[SevenNet-0 (machine-learned potential)] PuSe in Pm-3m: G_VRH = 30.33 GPa, Young's modulus E in the Hill approximation = 82.33 GPa, elastic tensor component C11 = 176.0 GPa, elastic tensor component C12 = 55.95 GPa, elastic tensor component C44 = 18.49 GPa, Poisson's ratio (Voigt–Reuss–Hill average) = 0.357
[PET-OMat-S (machine-learned potential)] AlCoPtTi in I-4m2, no. 119: G_VRH = 66.10 GPa, Young's modulus E in the Hill approximation = 176.7 GPa, elastic tensor component C11 = 217.5 GPa, elastic tensor component C12 = 147.9 GPa, elastic tensor component C13 = 159.5 GPa, elastic tensor component C33 = 262.9 GPa
[SevenNet-l3i5 (machine-learned potential)] OTiY3 in Pm-3m, no. 221: G_VRH = 30.26 GPa, Young's modulus E in the Hill approximation = 82.52 GPa, elastic tensor component C11 = 144.2 GPa, elastic tensor component C12 = 79.12 GPa, elastic tensor component C44 = 28.83 GPa, Poisson's ratio (Voigt–Reuss–Hill average) = 0.364
[DFT-PBEsol] ordered Cs0.25K0.25Na0.5C in Pmm2, no. 25: G_VRH = 7.24 GPa, Young's modulus E in the Hill approximation = 19.79 GPa, ω_max(Γ) of the simulation cell = 1849 1/cm, KNaC2–CsNaC2 mixing energy (Pmmn endmembers as reference) = 14.95 meV per atom, Poisson's ratio (Voigt–Reuss–Hill average) = 0.367, longitudinal wave speed cL in a polycrystal = 3.657 km s⁻¹
[DFT-HSE06] Ti3N in P6322: G_VRH = 84.46 GPa, Young's modulus E in the Hill approximation = 219.3 GPa, elastic tensor component C11 = 290.9 GPa, elastic tensor component C12 = 143.7 GPa, elastic tensor component C13 = 100.7 GPa, elastic tensor component C33 = 358.5 GPa
[MACE-MPA-0 (machine-learned potential)] MnPb4 in Im-3m, no. 229: G_VRH = 7.32 GPa, Young's modulus E in the Hill approximation = 20.39 GPa, elastic tensor component C11 = 66.71 GPa, elastic tensor component C12 = 14.65 GPa, elastic tensor component C44 = 1.93 GPa, Poisson's ratio (Voigt–Reuss–Hill average) = 0.394
[PET-OMAD-S (machine-learned potential)] RhTa5 in Cmmm, no. 65: G_VRH = 63.46 GPa, Young's modulus E in the Hill approximation = 172.4 GPa, Poisson's ratio (Voigt–Reuss–Hill average) = 0.358, longitudinal wave speed cL in a polycrystal = 4.176 km s⁻¹, transverse elastic wave velocity in the polycrystal = 1.961 km s⁻¹, ΘD (elastic) = 256.1 K
[MACE-MPA-0 (machine-learned potential)] HfAuAl in P-6m2: G_VRH = 65.70 GPa, Young's modulus E in the Hill approximation = 171.0 GPa, elastic tensor component C11 = 259.6 GPa, elastic tensor component C12 = 121.4 GPa, elastic tensor component C13 = 88.61 GPa, elastic tensor component C33 = 198.4 GPa
[SG4] Cs2MgFeH6 in P-3m1: G_VRH = 12.76 GPa, Young's modulus E in the Hill approximation = 31.84 GPa, elastic tensor component C11 = 34.24 GPa, elastic tensor component C12 = 14.09 GPa, elastic tensor component C13 = -0.70 GPa, elastic tensor component C33 = 108.7 GPa
[rVV10] BiP4S4Sb3 in P1, no. 1: G_VRH = 12.14 GPa, Young's modulus E in the Hill approximation = 30.62 GPa, Poisson's ratio (Voigt–Reuss–Hill average) = 0.262
[PET-OMAD-S (machine-learned potential)] Cu2HgSe2SnTe2 in P1, no. 1, P1 ordering, 50% unlike pairs: G_VRH = 14.87 GPa, Young's modulus E in the Hill approximation = 40.52 GPa, ω_max(Γ) of the simulation cell = 230.3 1/cm, relative energy E_rel (reference: C2 ordering) = 38.59 meV per atom, Poisson's ratio (Voigt–Reuss–Hill average) = 0.363, longitudinal wave speed cL in a polycrystal = 3.215 km s⁻¹
[MACE-MPA-0 (machine-learned potential)] CoCuLa2Si4 in Amm2, no. 38: G_VRH = 54.59 GPa, Young's modulus E in the Hill approximation = 136.5 GPa, Poisson's ratio (Voigt–Reuss–Hill average) = 0.251, longitudinal wave speed cL in a polycrystal = 5.319 km s⁻¹, transverse elastic wave velocity in the polycrystal = 3.069 km s⁻¹, ΘD (elastic) = 384.5 K
[PET-OMat-S (machine-learned potential)] SnTaTi2 in P4/mmm, no. 123: G_VRH = 57.69 GPa, Young's modulus E in the Hill approximation = 150.3 GPa, elastic tensor component C11 = 172.2 GPa, elastic tensor component C12 = 122.6 GPa, elastic tensor component C13 = 86.64 GPa, elastic tensor component C33 = 207.7 GPa
[SevenNet-0 (machine-learned potential)] C3Hf3N2V2 in I4/mmm, no. 139: G_VRH = 98.91 GPa, Young's modulus E in the Hill approximation = 261.7 GPa, elastic tensor component C11 = 445.3 GPa, elastic tensor component C12 = 257.8 GPa, elastic tensor component C13 = 166.7 GPa, elastic tensor component C33 = 268.9 GPa
[PET-OMAD-S (machine-learned potential)] Zn2SeTe in Pmn21: G_VRH = 25.01 GPa, Young's modulus E in the Hill approximation = 65.07 GPa, Poisson's ratio (Voigt–Reuss–Hill average) = 0.301, longitudinal wave speed cL in a polycrystal = 3.965 km s⁻¹, transverse elastic wave velocity in the polycrystal = 2.116 km s⁻¹, ΘD (elastic) = 240.5 K
[PET-MAD-S 1.6 (machine-learned potential)] B2BaRh3 in P6/mmm, no. 191: G_VRH = 89.13 GPa, Young's modulus E in the Hill approximation = 228.5 GPa, elastic tensor component C11 = 312.0 GPa, elastic tensor component C12 = 116.1 GPa, elastic tensor component C13 = 87.05 GPa, elastic tensor component C33 = 369.9 GPa
[DFT-PBEsol] HgSSn in P2_1/m, no. 11: G_VRH = 8.54 GPa, Young's modulus E in the Hill approximation = 22.76 GPa, Poisson's ratio (Voigt–Reuss–Hill average) = 0.334, longitudinal wave speed cL in a polycrystal = 2.143 km s⁻¹, transverse elastic wave velocity in the polycrystal = 1.071 km s⁻¹, ΘD (elastic) = 120.5 K
[PET-MAD-S 1.6 (machine-learned potential)] K2O6PoTi in Fm-3m, no. 225: G_VRH = 103.0 GPa, Young's modulus E in the Hill approximation = 252.2 GPa, elastic tensor component C11 = 321.6 GPa, elastic tensor component C12 = 68.57 GPa, elastic tensor component C44 = 89.67 GPa, Poisson's ratio (Voigt–Reuss–Hill average) = 0.225
[MACE-MPA-0 (machine-learned potential)] As2EuNiV in I-4m2, no. 119 (remark: doubtful: it relaxed to a cell whose proportions differ from the given one's by over 8%): G_VRH = 21.39 GPa, Young's modulus E in the Hill approximation = 57.85 GPa, elastic tensor component C11 = 110.9 GPa, elastic tensor component C12 = 70.37 GPa, elastic tensor component C13 = 52.30 GPa, elastic tensor component C33 = 61.77 GPa
[CHGNet 0.3.0 (machine-learned potential)] AlO4V in P2/c, no. 13 (remark: doubtful: the cell is unstable against strain in DFT): G_VRH = 46.05 GPa, Young's modulus E in the Hill approximation = 127.5 GPa, Poisson's ratio (Voigt–Reuss–Hill average) = 0.385, longitudinal wave speed cL in a polycrystal = 7.687 km s⁻¹, transverse elastic wave velocity in the polycrystal = 3.330 km s⁻¹, ΘD (elastic) = 529.6 K
[MACE-MPA-0 (machine-learned potential)] AgAlLiSc in F-43m, no. 216: G_VRH = 38.58 GPa, Young's modulus E in the Hill approximation = 97.83 GPa, elastic tensor component C11 = 95.94 GPa, elastic tensor component C12 = 57.48 GPa, elastic tensor component C44 = 61.28 GPa, Poisson's ratio (Voigt–Reuss–Hill average) = 0.268
[PET-OMAD-S (machine-learned potential)] Ta4V3 in R-3, no. 148: G_VRH = 24.80 GPa, Young's modulus E in the Hill approximation = 70.96 GPa, elastic tensor component C11 = 201.0 GPa, elastic tensor component C12 = 153.2 GPa, elastic tensor component C13 = 156.3 GPa, elastic tensor component C33 = 200.3 GPa
[BEEF-vdW] K2BaO2 in P-3m1: G_VRH = 13.33 GPa, Young's modulus E in the Hill approximation = 32.90 GPa, elastic tensor component C11 = 63.77 GPa, elastic tensor component C12 = 24.07 GPa, elastic tensor component C13 = 15.46 GPa
[DFT-PBEsol] W3SiGe5 in C2: G_VRH = 112.9 GPa, Young's modulus E in the Hill approximation = 284.0 GPa, ω_max(Γ) of the simulation cell = 352.1 1/cm, WSi2–WGe2 mixing energy (P6222 endmembers as reference) = 14.67 meV per atom, Poisson's ratio (Voigt–Reuss–Hill average) = 0.258, longitudinal wave speed cL in a polycrystal = 5.398 km s⁻¹
[PET-OMat-S (machine-learned potential)] AuCuGaInSeTe3 in P1, no. 1: G_VRH = 18.72 GPa, Young's modulus E in the Hill approximation = 49.38 GPa, ω_max(Γ) of the simulation cell = 202.6 1/cm, AuCuInGaTe4–AuCuInGaSe4 mixing energy (I-4 endmembers as reference) = 6.806 meV per atom, Poisson's ratio (Voigt–Reuss–Hill average) = 0.319, longitudinal wave speed cL in a polycrystal = 3.333 km s⁻¹
[PET-MAD-S 1.6 (machine-learned potential)] Al4CuPtY2 in Amm2, no. 38: G_VRH = 52.88 GPa, Young's modulus E in the Hill approximation = 131.9 GPa, Poisson's ratio (Voigt–Reuss–Hill average) = 0.247, longitudinal wave speed cL in a polycrystal = 5.086 km s⁻¹, transverse elastic wave velocity in the polycrystal = 2.948 km s⁻¹, ΘD (elastic) = 367.8 K
[PET-OMat-S (machine-learned potential)] Mn2P in P4/nmm (remark: not the ground state): G_VRH = 56.95 GPa, Young's modulus E in the Hill approximation = 136.7 GPa, elastic tensor component C11 = 128.8 GPa, elastic tensor component C12 = 80.83 GPa, elastic tensor component C13 = 23.12 GPa, elastic tensor component C33 = 173.2 GPa
[DFT-PBEsol] chalcopyrite CuGaSe2 in I-42d, no. 122, at 0.5 GPa: G_VRH = 30.68 GPa, Young's modulus E in the Hill approximation = 80.74 GPa, elastic tensor component C11 = 98.69 GPa, elastic tensor component C12 = 60.36 GPa, elastic tensor component C13 = 60.24 GPa
[MACE-MPA-0 (machine-learned potential)] Rh2CoAl3 in P4/mmm: G_VRH = 108.2 GPa, Young's modulus E in the Hill approximation = 275.2 GPa, elastic tensor component C11 = 328.6 GPa, elastic tensor component C12 = 132.7 GPa, elastic tensor component C13 = 143.2 GPa, elastic tensor component C33 = 317.3 GPa
[DFT-PBEsol] BaPtS6Te in P312, no. 149: G_VRH = 15.42 GPa, Young's modulus E in the Hill approximation = 41.83 GPa, elastic tensor component C11 = 83.22 GPa, elastic tensor component C12 = 50.56 GPa, elastic tensor component C13 = 33.57 GPa
[PET-OMat-S (machine-learned potential)] CuSe3SnSr in P2_1/m, no. 11: G_VRH = 19.77 GPa, Young's modulus E in the Hill approximation = 49.01 GPa, Poisson's ratio (Voigt–Reuss–Hill average) = 0.240, longitudinal wave speed cL in a polycrystal = 3.281 km s⁻¹, transverse elastic wave velocity in the polycrystal = 1.920 km s⁻¹, ΘD (elastic) = 213.5 K
[PET-OMAD-S (machine-learned potential)] GaIn5Sb6 in P3m1, no. 156: G_VRH = 19.29 GPa, Young's modulus E in the Hill approximation = 50.16 GPa, elastic tensor component C11 = 67.23 GPa, elastic tensor component C12 = 31.00 GPa, elastic tensor component C13 = 24.06 GPa, elastic tensor component C33 = 84.75 GPa